crystal	symmetry	functional	valence band effective density of states Nv at room temperature [cm^-3]	separation of the two highest valence bands in the VBM spin channel [eV]	energy separation between the spin-up and spin-down valence-band maxima [eV]
monoclinic Rb2BaPaS4	No. 10	r²SCAN+rVV10	5.6e+20	1.97	1.95